Calculated properties

DFT-r2SCAN predicts that Na8Si7O18 in R-3c (remark: without LO-TO splitting) has a top zone-centre optical mode of 1150 cm^-1. DD-RSH-CAM predicts that an aluminum-on-scandium antisite defect in ordered Sc0.25Al0.75N in Cm has a donor level (1+/0) above Ev of 0.73 eV and a donor level (1+/0) below Ec of 4.91 eV.